crystal & symmetry & system & theory & result & measured \\
\hline
strontium hexaboride & Pm-3m & - & B3LYP & ΔH_f -0.5 eV atom⁻¹ & formation enthalpy -50.4 kcal/mol (298 K) \\
MnRh2Al3 & P4/mmm & ε_biax = -1.5% in the (001) plane & r²SCAN & average DOS within approximately ±0.2 eV of the Fermi level 0.266 states/eV per atom; spin polarization near E_F -10.55 %; maximum local spin moment 2.915 μB; energy difference ΔE with respect to the unstrained lattice 4.887 meV atom⁻¹; half-trace of the in-plane stress tensor (compression negative) -3.889 GPa & - \\
V2RhIr3 & Cmmm & - & r²SCAN & net spin moment 0.1 μ_B/atom & - \\
CsRb2CeI8 & P2/m & - & HSE06 & computed VBM–CBM gap 0.0 eV & - \\